Simulation summary

| Crystal | Space group | Case | Method | Band gap by G0W0 from HSE06 [eV] | Least direct gap within one spin by G0W0 from HSE06 [eV] | Splitting of the conduction edge between the spins by G0W0 from HSE06 [eV] | Splitting of the valence edge between the spins by G0W0 from HSE06 [eV] |
|---|---|---|---|---|---|---|---|
| BMoO3 | R-3c | start: HSE06 | G0W0@HSE06 | 4.02 | 4.19 | 0.00 | 0.00 |